compound; space group; case; functional; result
Ba3InS4Cl; I4/mcm, no. 140; -; r²SCAN+rVV10; "nearest neighbours (In–S) 2.44 Å; nearest neighbours (Ba–S) 3.02 Å; nearest neighbours (Ba–Cl) 3.16 Å"
Pb2CdSeTe2; C2/m, no. 12; (110) surface plane, 8.3 Å thick film; TPSS; surface ionization energy 4.8 eV